Within r2SCAN+SOC, CuInSSe (I212121, orthorhombic) is found to have a unit cell volume (16 atoms) of 365.1 Å³. LiCu3TiSe4 (P-43m) was studied in HISS, where its unit cell volume (Z = 1) equals 189.4 Å³ and its volume per atom equals 21.05 Å³. Cs3Li2I5 (Imm2, orthorhombic) was studied in MACE-MPA-0 (machine-learned potential), where its unit cell volume equals 886.3 Å³, its number of formula units Z equals 2 and its volume per atom equals 44.31 Å³. Within MACE-MPA-0 (machine-learned potential), YMnRuSi2 (I-4m2) is found to have a unit cell volume (Z = 2) of 164.4 Å³.